Crystal; Space group; Method; Result; experiment
C12H18; P-1, No. 2; r2SCAN+rVV10; "G 6.2 GPa; elastic modulus 16.1 GPa; lateral contraction ratio ν 0.29; theoretical density 1.19 g/cm^3; hydrostatic bulk modulus 12.2 GPa; universal anisotropic index 9.6"; -
Nb4ZnB; P4/mcc; r²SCAN; "G 99.8 GPa; elastic modulus 254 GPa; lateral contraction ratio ν 0.27; theoretical density 8.12 g/cm^3; hydrostatic bulk modulus 187 GPa; universal anisotropic index 0.36"; -
orthorhombic CoMnSi; Pnma, No. 62; r²SCAN; "G 93 GPa; elastic modulus 236 GPa"; -
barium aluminum hydride BaAlH5; Pna2_1, No. 33; r²SCAN; "G 25.3 GPa; elastic modulus 62.5 GPa; lateral contraction ratio ν 0.24; theoretical density 3.43 g/cm^3; hydrostatic bulk modulus 39.6 GPa; universal anisotropic index 0.29"; -
chalcophanite (ZnMn3O7·3H2O); -; r2SCAN+U+rVV10; "G 47.1 GPa; elastic modulus 121 GPa; lateral contraction ratio ν 0.28; theoretical density 3.94 g/cm^3; hydrostatic bulk modulus 83.6 GPa; universal anisotropic index 2.4"; density = 4 g/cm³ (chalcophanite)
lanthanum zirconium antimonide LaZrSb; P4/nmm, No. 129; r2SCAN+rVV10; "G 38.1 GPa; elastic modulus 98.0 GPa; lateral contraction ratio ν 0.29; theoretical density 6.94 g/cm^3; hydrostatic bulk modulus 76.0 GPa; universal anisotropic index 0.75"; -
Ac3AsNSb; P2_1/c, No. 14; r2SCAN+rVV10; "G 29 GPa; elastic modulus 74 GPa"; -
Ge2NiO6Zn; C2/c, No. 15; r2SCAN+U; "G 59.1 GPa; elastic modulus 153 GPa; lateral contraction ratio ν 0.30; theoretical density 5.54 g/cm^3; hydrostatic bulk modulus 114 GPa; universal anisotropic index 0.92"; -
Br8Gd4H3Na; Pm, No. 6; r²SCAN; "G 15 GPa; elastic modulus 36 GPa"; -
manganese thorium nitride MnTh2N3; Immm, No. 71; r²SCAN; "G 111 GPa; elastic modulus 281 GPa"; -
V2SiO4; Fd-3m; r2SCAN+U; "G 109 GPa; elastic modulus 277 GPa"; -
potassium nickel oxide K2NiO2; I4/mmm, No. 139; r2SCAN+U; "G 16.3 GPa; elastic modulus 42.3 GPa; lateral contraction ratio ν 0.29; theoretical density 2.85 g/cm^3; hydrostatic bulk modulus 32.9 GPa; universal anisotropic index 0.87"; -